According to HSE06 hybrid DFT, Sr2PN in Cm has a unit-cell volume (Z = 4) of 429.4 Å³.